Calculated properties

Al$_{4}$CuPtRh$_{2}$ (C222, #21); r2SCAN+SOC; cell volume 218.2 Å³; number of atoms in the cell 16; volume per atom 13.63 Å³
NiTe$_{7}$O$_{15}$ (P1, #1); r2SCAN+rVV10; conventional cell volume (23 atoms) 345.9 Å³; volume per atom 15.04 Å³